Simulation summary

formula & symmetry & system & method & remark & result \\
\hline
ScGe2SbS5 & Cm & - & DFT (PBEsol) & - & lowest optical phonon at the zone centre (negative if imaginary) -37.20 cm⁻¹ \\
Tl2ZrCl4IBr & Cm & - & DFT (PBEsol) & - & lowest optical phonon at the zone centre (negative if imaginary) 21.91 cm⁻¹; mean electronic relative permittivity 4.556; long-wavelength refractive index (mean over directions) 2.134 \\
Co2FeAl & Fm-3m & -1.2% strain applied along the [001] axis & SevenNet-l3i5 (machine-learned potential) & - & lowest optical phonon at the zone centre (negative if imaginary) 188.0 cm⁻¹ \\
Cs2NaIrCl6 & Fm-3m & - & r2SCAN+D3(BJ) & - & lowest optical phonon at the zone centre (negative if imaginary) 55.52 cm⁻¹; mean electronic relative permittivity 3.128; long-wavelength refractive index (mean over directions) 1.769; birefringence (extraordinary less ordinary index) 0.000 \\
Mg2STe & R3m & biaxially strained by +1.5% in the (0001) plane & DFT (r2SCAN) & - & lowest optical phonon at the zone centre (negative if imaginary) 66.81 cm⁻¹; mean lattice thermal conductivity at 300 K 11.09 W/(m K); lattice thermal conductivity across the c axis at 300 K 12.26 W/(m K); lattice thermal conductivity along the c axis at 300 K 8.741 W/(m K); mean lattice thermal conductivity at 300 K with a single isotope of each element 11.72 W/(m K) \\
Li2Be2PSb & P4mm & - & DFT (PBEsol) & - & lowest optical phonon at the zone centre (negative if imaginary) 100.8 cm⁻¹ \\
MoW2N6 & C222 & P = 0.5 GPa & DFT (PBEsol) & - & lowest optical phonon at the zone centre (negative if imaginary) 31.07 cm⁻¹ \\
Hg2PbGeP4 & I-4 & - & PET-OMat-S (machine-learned potential) & - & lowest optical phonon at the zone centre (negative if imaginary) 33.31 cm⁻¹ \\
LaV2CoIr & Cmcm & - & DFT (PBEsol) & - & lowest optical phonon at the zone centre (negative if imaginary) 101.8 cm⁻¹ \\
In2O3 & C2/m & -1.5% strain applied along the [100] axis & PET-OMAD-S (machine-learned potential) & - & lowest optical phonon at the zone centre (negative if imaginary) 60.29 cm⁻¹ \\
Ta3NbAs4Se4 & Pm & - & DFT (r2SCAN) & - & lowest optical phonon at the zone centre (negative if imaginary) 80.18 cm⁻¹ \\
Bi2O2Te & I4/mmm & under biaxial strain of +1.6% in the (001) plane, other dimensions fixed & MACE-MPA-0 (machine-learned potential) & - & lowest optical phonon at the zone centre (negative if imaginary) -26.39 cm⁻¹ \\
YBaCuFeO5 & P4mm & +2% [001] uniaxial strain, lateral dimensions fixed & PET-OMat-S (machine-learned potential) & not the ground state & lowest optical phonon at the zone centre (negative if imaginary) 80.83 cm⁻¹ \\
MnPb2 & I4/mcm & - & DFT (PBEsol) & - & lowest optical phonon at the zone centre (negative if imaginary) 52.34 cm⁻¹ \\
CaAgMgSi2 & I-4m2 & on the lattice of CaAgZnSi2 & HISS & - & lowest optical phonon at the zone centre (negative if imaginary) 126.5 cm⁻¹ \\
BaZnIn4 & Cmcm & - & DFT (PBEsol) & - & lowest optical phonon at the zone centre (negative if imaginary) 31.72 cm⁻¹ \\
Zr3PdPt2Zn3In3 & Imm2 & P = 5 GPa & PET-OMAD-S (machine-learned potential) & - & lowest optical phonon at the zone centre (negative if imaginary) 17.49 cm⁻¹ \\
high-pressure clinoenstatite (MgSiO3) & C2/c & -2.25% biaxial strain in the (001) plane, other dimensions held & rigid-ion Morse (force field) & - & lowest optical phonon at the zone centre (negative if imaginary) 97.90 cm⁻¹ \\
Ta2AlCo5 & C222 & +1.2% strain applied along the [100] axis & MACE-MPA-0 (machine-learned potential) & - & lowest optical phonon at the zone centre (negative if imaginary) 72.25 cm⁻¹ \\
In4Al2NSbAs4 & Pm & +1% strain applied along the [100] axis & DFT (r2SCAN) & - & lowest optical phonon at the zone centre (negative if imaginary) 36.71 cm⁻¹ \\
PdAgO2 & Pmmm & biaxially strained by +2% in the (001) plane & DFT (PBEsol) & - & lowest optical phonon at the zone centre (negative if imaginary) 117.7 cm⁻¹ \\
BaPtAu4 & Cmmm & P = 4 GPa & DFT (PBEsol) & - & lowest optical phonon at the zone centre (negative if imaginary) 52.37 cm⁻¹ \\
VRu2Zn & P4/mmm & - & DFT (r2SCAN) & - & lowest optical phonon at the zone centre (negative if imaginary) 89.35 cm⁻¹ \\
Ba2Sr2AsSbI2 & P2/m & - & hybrid DFT (HSE06) & - & lowest optical phonon at the zone centre (negative if imaginary) 18.12 cm⁻¹ \\
Ag10InSn & C2/m & biaxially strained by +1.5% in the (001) plane & DFT (PBEsol) & - & lowest optical phonon at the zone centre (negative if imaginary) 42.54 cm⁻¹ \\
MgCuO2 & Cmme & - & DFT (PBEsol) & - & lowest optical phonon at the zone centre (negative if imaginary) 135.9 cm⁻¹ \\
MnZnGa & P4/nmm & - & DFT (PBEsol) & - & lowest optical phonon at the zone centre (negative if imaginary) 100.0 cm⁻¹ \\
PMCA Cu2ZnSnS4 & - & biaxially strained by -3.6% in the (001) plane & DFT (PBEsol) & - & lowest optical phonon at the zone centre (negative if imaginary) 62.58 cm⁻¹ \\
Ba2ZnTe2F2 & P-4m2 & - & hybrid DFT (HSE06) & - & lowest optical phonon at the zone centre (negative if imaginary) 61.23 cm⁻¹ \\
tetradymite-type Sb2SeTe2 & R-3m & - & MACE-MPA-0+D3(BJ) (machine-learned potential) & - & lowest optical phonon at the zone centre (negative if imaginary) 53.38 cm⁻¹ \\
CdAl4P4Se & R3m & - & MACE-MPA-0 (machine-learned potential) & - & lowest optical phonon at the zone centre (negative if imaginary) 43.57 cm⁻¹ \\
CrPt6Ga & P4/mmm & - & MACE-MPA-0 (machine-learned potential) & - & lowest optical phonon at the zone centre (negative if imaginary) 71.54 cm⁻¹ \\